DFT results

| compound | space group | method | shear modulus G [GPa] | elastic modulus (E) [GPa] | Poisson ratio | mass per unit volume [g cm⁻³] | bulk modulus (K) [GPa] | universal anisotropy index A^U |
|---|---|---|---|---|---|---|---|---|
| C₁₈H₂₀CuN₂O₄ | P1̄, no. 2 | r2SCAN+rVV10 | 5.4 | 14.4 | 0.32 | 1.68 | 12.7 | 5.0 |